Task: estimate the DFT (r2SCAN) result for tetragonal CaIrCuGe2 (I-4m2).
Answer: avg. Bader vol. (Ca) 13.4 Å^3, avg. Bader vol. (Ir) 23.4 Å^3, avg. Bader vol. (Cu) 14.0 Å^3 and avg. Bader vol. (Ge) 18.9 Å^3

Task: estimate the DFT (r2SCAN) result for hexagonal Zr4AuC2As (P-6m2).
Answer: avg. Bader vol. (Zr) 13.2 Å^3, avg. Bader vol. (Au) 27.1 Å^3, avg. Bader vol. (C) 15.4 Å^3 and avg. Bader vol. (As) 23.4 Å^3